First-principles data

Q: What does r²SCAN give for SrHfO₃ (No. 127)?
A: The energy above hull is 13 meV/atom, the cohesive energy is 6.97 eV/atom, the density is 7.61 g/cm³ and the formation energy with spin-orbit coupling is -3.636 eV/atom.
When SrHfO3 (monoclinic) is measured, the formation enthalpy is -1783.6 kJ/mol, or -3.6972 eV/atom (298 K). When SrHfO3 (orthorhombic perovskite, Pnma) is measured, the density is 7.6 g/cm³.

Task: estimate the r²SCAN result for CrTi₃(PO₄)₆ (No. 146).
Answer: energy above hull 63 meV/atom, cohesive energy 5.63 eV/atom and density 2.87 g/cm³

Task: estimate the r2SCAN+rVV10 result for Rb3Mg2US6 (C2/m).
Answer: energy above hull 7 meV/atom, cohesive energy 4.18 eV/atom, density 4.09 g/cm³ and formation energy with spin-orbit coupling -1.637 eV/atom

Task: estimate the r2SCAN+rVV10 result for LiBiBr₄ (No. 12).
Answer: energy above hull 17 meV/atom, cohesive energy 2.79 eV/atom, density 4.96 g/cm³ and formation energy with spin-orbit coupling -1.042 eV/atom

Task: estimate the r2SCAN+rVV10 result for Cs6SI4 (R-3c).
Answer: energy above hull 40 meV/atom, cohesive energy 2.85 eV/atom, density 3.91 g/cm³ and formation energy with spin-orbit coupling -1.610 eV/atom

Q: What does r2SCAN+rVV10 give for Cs₃Rb₂TlCl₆ (No. 12)?
A: The energy above hull is 32 meV/atom, the cohesive energy is 3.29 eV/atom, the density is 3.64 g/cm³ and the formation energy with spin-orbit coupling is -2.086 eV/atom.

Task: estimate the r²SCAN result for NaCa₃OsO₆ (No. 167).
Answer: energy above hull 0.0 meV/atom, cohesive energy 5.42 eV/atom, density 5.17 g/cm³ and formation energy with spin-orbit coupling -2.469 eV/atom

Q: What does r²SCAN give for Rb₂TeOF₄ (No. 63)?
A: The energy above hull is 0.0 meV/atom, the cohesive energy is 3.72 eV/atom, the density is 4.22 g/cm³ and the formation energy with spin-orbit coupling is -2.443 eV/atom.

Q: What does r2SCAN+rVV10 give for SrAu2Se2 (I41/amd)?
A: The energy above hull is 64 meV/atom, the cohesive energy is 3.92 eV/atom, the density is 8.13 g/cm³ and the formation energy with spin-orbit coupling is -0.905 eV/atom.

Q: What does r2SCAN+U give for NaUF6 (Fm-3m)?
A: The energy above hull is 0.0 meV/atom and the density is 3.76 g/cm³.

Task: estimate the r2SCAN+U result for NaZnFe₂(PO₄)₃ (No. 19).
Answer: energy above hull 6 meV/atom and density 3.45 g/cm³

Q: What does r2SCAN+U give for Na₂Ce(CO₃)(PO₄) (No. 11)?
A: The energy above hull is 56 meV/atom and the density is 3.29 g/cm³.

Q: What does r²SCAN give for LiSrCeS₃ (No. 62)?
A: The energy above hull is 0.0 meV/atom, the cohesive energy is 4.92 eV/atom and the density is 4.07 g/cm³.

Q: What does r2SCAN+rVV10 give for KCuBr2F (P21/m)?
A: The energy above hull is 43 meV/atom, the cohesive energy is 3.25 eV/atom and the density is 4.10 g/cm³.

Task: estimate the r2SCAN+U result for Tl2Mn(H2P2O7)2·2H2O (P-1).
Answer: energy above hull 0.0 meV/atom, density 3.72 g/cm³ and formation energy with spin-orbit coupling -1.815 eV/atom

Q: What does r2SCAN+rVV10 give for CsCd₂Zn₂As₃ (No. 99)?
A: The energy above hull is 21 meV/atom, the cohesive energy is 2.36 eV/atom and the density is 5.92 g/cm³.